| Formula | Symmetry | Functional | Result |
|---|---|---|---|
| MgRh2 | Fd-3m | OFR2 | cell volume V 374.4 Å³; number of formula units Z 8 |
| Sr2CaPBi | P4/mmm | SOGGA | cell volume V 173.3 Å³; number of atoms in the cell 5 |
| Zn5S4Se | R3m | vdW-DF-C09 | cell volume V (hexagonal axes) 611.4 Å³; number of formula units Z 3; volume per atom 20.38 Å³ |
| CsBr2F | P2/m | DFT-r2SCAN | cell volume V (Z = 4) 542.2 Å³ |
| gray tin (Sn) | - | PBE+D3(BJ) | cell volume V 287.0 Å³; number of atoms in the cell 8; volume per atom 35.87 Å³ |
| AgLiCdSiS4 | I-4 | optB86b-vdW | cell volume V 339.7 Å³; number of formula units Z 2 |
| Zr4C3N | R-3m | DFT-PBE | cell volume V (hexagonal axes, 24 atoms) 308.7 Å³; volume per atom 12.86 Å³ |
| Pt2Pd8Sn | C2/m | r2SCAN+rVV10 | cell volume V 332.5 Å³; number of formula units Z 2 |
| Y3GeSe2 | Immm | r2SCAN+rVV10 | cell volume V 292.1 Å³; number of formula units Z 2 |
| Ba2LaCo2TaO8 | P4/mmm | DFT-r2SCAN | cell volume V (Z = 1) 190.3 Å³; volume per atom 13.59 Å³ |
| HgCd3In2As2S4 | Pm | DFT-HSE06 | cell volume V 318.8 Å³; number of formula units Z 1 |
| ScGaTe3 | Pnma | DFT-r2SCAN | cell volume V (Z = 4) 651.8 Å³; volume per atom 32.59 Å³ |
| gamma-CuI | F-43m | r2SCAN+D4 | cell volume V 215.0 Å³; number of atoms in the cell 8 |
| Co6CuAu | P2/m | DFT-r2SCAN | cell volume V (Z = 1) 95.25 Å³; volume per atom 11.91 Å³ |
| CaY2HfP4 | P2/m | DFT-r2SCAN | cell volume V 173.8 Å³; number of atoms in the cell 8 |
| Ta3Mo5 | P4mm | DFT-r2SCAN | cell volume V 131.5 Å³; number of atoms in the cell 8 |
| RbMgScCl6 | P312 | DFT-r2SCAN | cell volume V (9 atoms) 268.9 Å³ |
| Sr2ZrO2S2 | I4/mmm | DFT-r2SCAN | cell volume V 271.6 Å³; number of atoms in the cell 14; volume per atom 19.40 Å³ |
| Ni2V8O15 | C2/c | r2SCAN+U | cell volume V (100 atoms) 995.0 Å³ |
| FePd3H | Pm-3m | DFT-r2SCAN | cell volume V (Z = 1) 60.70 Å³ |
| GdY3Cu2O8 | Amm2 | DFT-r2SCAN | cell volume V 347.2 Å³; number of atoms in the cell 28 |
| Li2BiSbS4 | P2/m | DFT-PBEsol | cell volume V (8 atoms) 162.3 Å³ |
| K2ZnO2 | I4/mmm | PBEsol+D3(BJ) | cell volume V (10 atoms) 183.3 Å³; volume per atom 18.33 Å³ |
| K5Sr2Sb3 | I4/mmm | DFT-PBEsol | cell volume V 811.7 Å³; number of formula units Z 2 |